{"compound": "Ti2NbRuN4", "space_group": "P-6m2", "method": "hybrid DFT (HSE06)", "average volume per atom [A^3/atom]": 9.9}
{"compound": "Ba2Pt4InBi3", "space_group": "P-4m2", "method": "r2SCAN+rVV10", "real part of the dielectric constant at a wavelength of 633 nm": -6.6, "absorptive part ε2 of the complex permittivity for 633 nm light": 17}
{"compound": "BaHgPb", "space_group": "P6_3/mmc", "method": "SCAN", "electronic DOS in a window of about ±0.2 eV centered on the Fermi energy [states/eV per atom]": 0.119}
{"compound": "C6PF15", "space_group": "R-3", "method": "r2SCAN+rVV10", "minimum carbon–fluorine bond distance d_min [Å]": 1.33, "minimum carbon–phosphorus bond distance d_min [Å]": 1.91}
{"compound": "InCmS3", "space_group": "Pmc2_1", "method": "DFT (r2SCAN)", "energy above the convex hull [meV atom⁻¹]": 19, "E_coh [eV per atom]": 4.51, "mass per unit volume [g cm⁻³]": 6.51, "total magnetization [μB per formula unit]": 0.00, "E_form (SOC) [eV per atom]": -1.489}
{"compound": "TiZnSn", "space_group": "Cmmm", "method": "DFT (r2SCAN)", "elastic modulus c44 [GPa]": 39.7, "elastic modulus c55 [GPa]": 73.5, "elastic modulus c66 [GPa]": 51.4}
{"compound": "BaAu2GeS4", "space_group": "I222", "system": "at 600 K", "method": "r2SCAN+rVV10", "median speed of heat-carrying phonons along the highest-κ direction [km s⁻¹]": 1.2, "median lifetime of the phonons responsible for heat conduction along the easiest heat-flow direction [ps]": 4.2}
{"compound": "C10H2CuF12O4", "space_group": "P-1", "system": "at 1 GPa", "method": "DD-r2SCANH", "net magnetic moment μ [μB/atom]": 0.03}